DFT results

1. Ba₃BiP (space group P2₁/c, No. 14): r²SCAN+rVV10 hull distance 35 meV atom⁻¹, cohesive energy per atom 3.74 eV/atom, ρ 5.37 g/cc, formation energy with SOC -1.183 eV/atom
2. Br₂NaO₄Sb₃ (space group Amm2, No. 38): r²SCAN hull distance 30 meV atom⁻¹, cohesive energy per atom 3.66 eV/atom, ρ 5.60 g/cc, formation energy with SOC -1.373 eV/atom
3. BaO₆Se₂Zn (space group P2₁/c, No. 14): r²SCAN hull distance 0.0 meV atom⁻¹, cohesive energy per atom 4.19 eV/atom, ρ 4.61 g/cc
4. Y3IrO7 (space group Cmcm): r²SCAN hull distance 0.0 meV atom⁻¹, cohesive energy per atom 6.52 eV/atom, ρ 6.66 g/cc, formation energy with SOC -2.958 eV/atom
5. Ba₄O₂₆Ti₁₁ (space group P1, No. 1): r²SCAN hull distance 23 meV atom⁻¹, cohesive energy per atom 6.63 eV/atom, ρ 4.64 g/cc
6. C₁₈H₁₅IO (space group P2₁, No. 4): r²SCAN+rVV10 hull distance 234 meV atom⁻¹, cohesive energy per atom 5.07 eV/atom, ρ 1.77 g/cc, formation energy with SOC 0.022 eV/atom
7. Ca3Si9B36C (space group R3m): r²SCAN hull distance 0.0 meV atom⁻¹, cohesive energy per atom 5.96 eV/atom, ρ 2.61 g/cc
8. AuSe₃SnY (space group Pnma, No. 62): r²SCAN+rVV10 hull distance 43 meV atom⁻¹, cohesive energy per atom 4.35 eV/atom, ρ 6.76 g/cc, formation energy with SOC -1.053 eV/atom
9. Cs3InSb2 (space group Ibam): r²SCAN+rVV10 hull distance 0.0 meV atom⁻¹, cohesive energy per atom 2.37 eV/atom, ρ 4.56 g/cc, formation energy with SOC -0.613 eV/atom